First-principles data

PtGe2O6 (P42/mnm) by r2SCAN → magnetic moment per formula unit 0.00 μB
VGaGe (Fdd2) by r2SCAN → magnetic moment per formula unit 0.00 μB
Ti4S3O3 (No. 5) by LDA → magnetic moment per formula unit 0.00 μB
RbScTiO4 (No. 82) by r2SCAN → magnetic moment per formula unit 0.00 μB
AlSb (P-421m) by r²SCAN+rVV10 → magnetic moment per formula unit 0.00 μB
SrBiFeO4 (No. 11) by r²SCAN+U → magnetic moment per formula unit 0.00 μB
KSr4Hf3Ti2ON9 (P4/nmm) by r2SCAN → magnetic moment per formula unit 0.00 μB
FeV3O6F2 (Amm2) by PBE+U (remark: another spin order may be lower) → magnetic moment per formula unit 9.0 μB